Calculated properties

KCeCoF$_6$ [No. 163] by r2SCAN+U -> n(Co 3d) per atom summed over filled states 7.1, occupied Co 3d band centre relative to the VBM -4.00 eV, n(F 2p) per atom summed over filled states 5.6, occupied F 2p band centre relative to the VBM -5.38 eV
ScRu3Sn2 [P-3m1] by r2SCAN -> n(Sc 3d) per atom summed over filled states 1.8, occupied Sc 3d band centre relative to E$_F$ -2.14 eV, n(Ru 4d) per atom summed over filled states 7.6, occupied Ru 4d band centre relative to E$_F$ -1.94 eV, n(Sn 5s) per atom summed over filled states 1.2, occupied Sn 5s band centre relative to E$_F$ -8.36 eV